* TaAu<sub>2</sub>Zn (space group P4/mmm): DFT-r2SCAN width of hyperbolic range 0.00 eV, mean interband ε2 from 800 to 2500 nm 24
* Zr<sub>12</sub>AgZn<sub>3</sub> (space group P4/mmm): DFT-r2SCAN width of hyperbolic range 0.00 eV, mean interband ε2 from 800 to 2500 nm 51